DFT results

Compound & Symmetry & System & Method & Harmonic heat capacity at 298 K by a learned potential [J/(mol K)] \\
\hline
tetragonal CLa32Te23 & I-4 & element: C & a learned potential, harmonic, at constant volume, without any electrons' part, on a structure that the potential relaxed and DFT didn't & 1361 \\